* YCmCl6 (space group C2): r²SCAN+rVV10 net moment 7 μB per formula unit, magnetisation 0.33 T